At the r2SCAN level, Ca on Ga's site next to F on O's site in β-Ga2O3 [C2/m] shows an E_bind (Ca_Ga (q = 0) + F_O (q = +1) -> (Ca_Ga–F_O) (q = +1), energy released on pairing) of 0.55 eV and an E_bind (Ca_Ga (q = -1) + F_O (q = +1) -> (Ca_Ga–F_O) (q = 0), energy released on pairing) of 0.84 eV.

According to r2SCAN, InCuPdSr [No. 160] has a V/N of 24 Å^3/atom.

According to r2SCAN+rVV10, Cd2RbCsSb2 [No. 164] has an elastic shear modulus of 16.6 GPa, a modulus of elasticity in tension of 40.8 GPa, a Poisson ratio of 0.23, a mass per unit volume of 5.00 g/cm^3, an inverse volume compressibility of 21.4 GPa and a universal anisotropy index A^U of 1.0.

At the PBEsol level, Zn4OS3 [No. 215] shows a V/N of 17 Å^3/atom.

At the r2SCAN with HSE06 band edges level, N on S's site in ZnGa4As4S [R3m] (in the growth that favours it most) shows a formation energy at the VBM for charge state 0 of 1.47 eV and a formation energy at the VBM for charge state -1 of 1.51 eV.

At the r2SCAN+rVV10 with HSE06 band edges level, a Br interstitial in hexagonal cesium cadmium tribromide shows a zero-phonon line energy E_ZPL for capture of an electron by the defect with charge 0 of 2.29 eV, a relaxation energy for electron capture in charge state 0 of 1.04 eV, a mean phonon energy Eph for capture of an electron by the 0 charge state of 17 meV, a classical ΔEb for nonradiative electron capture at charge 0 of 0.38 eV, a luminescence band maximum for radiative capture of an electron by the defect with charge 0 of 1.26 eV and an emission linewidth at 300 K for electron capture by the 0 charge state of 0.55 eV.

According to r2SCAN+U, MoAlO4 [No. 65] has a 3p orbital population per Al atom (occupied states) of 0.6, an aluminum 3p band centre (filled states only, valence band top at zero) of -5.04 eV, a 4d orbital population per Mo atom (occupied states) of 3.5, a molybdenum 4d band centre (filled states only, valence band top at zero) of -4.46 eV, a 2p orbital population per O atom (occupied states) of 5.0 and an oxygen 2p band centre (filled states only, valence band top at zero) of -3.62 eV.

According to r2SCAN+rVV10, C13H9BrO [No. 2] has a magnitude of the Br quadrupole coupling constant of 541 MHz and a highest Br NQR frequency of 272 MHz.